Ti6SnSb [Amm2]
functional: r²SCAN
electronic density of states N(EF) with SO coupling: 0.55 per eV per atom

Y4GeSb2As [P2/m, No. 10]
functional: r²SCAN+rVV10
EFG tensor eigenvalue Vzz for Ge: -2.24 ×10²¹ V/m²
quadrupole asymmetry parameter for germanium: 0.56
absolute value of eQV_zz/h at the germanium nucleus: 10.6 MHz
highest Ge NQR frequency: 1.72 MHz
EFG tensor eigenvalue Vzz for As: -0.59 ×10²¹ V/m²
quadrupole asymmetry parameter for arsenic: 0.72